Simulation summary

With r2SCAN+rVV10, we obtain for RbK2LaCl6 [R3] a La–Cl nearest-neighbor distance of 2.80 Å, a K–Cl nearest-neighbor distance of 3.05 Å and a Rb–Cl nearest-neighbor distance of 3.17 Å. With r2SCAN, we obtain for CaPt5Ga2 [#71] a 5d-projected electron count per Pt site in the occupied bands of 9.0, an E_F-referenced center of mass of the occupied Pt 5d partial DOS of -3.27 eV, a 4s-projected electron count per Ga site in the occupied bands of 1.3, an E_F-referenced center of mass of the occupied Ga 4s partial DOS of -7.23 eV, a 4p-projected electron count per Ga site in the occupied bands of 2.3 and an E_F-referenced center of mass of the occupied Ga 4p partial DOS of -4.22 eV.